{"compound": "Ca4 Si7 Zn1", "space_group": "P-6m2", "method": "PBEsol with the coupling to phonons", "Sommerfeld coefficient γ [mJ/(mol K²)]": 20.70}
{"compound": "Ti4GeN2", "space_group": "Cmcm", "method": "PBEsol with the coupling to phonons", "Sommerfeld coefficient γ [mJ/(mol K²)]": 9.67}